First-principles data

[MACE-MPA-0 (machine-learned potential)] Co1 Rh1 (space group R-3m): unit-cell volume (hexagonal axes) = 77.76 Å³, number of atoms in the cell = 6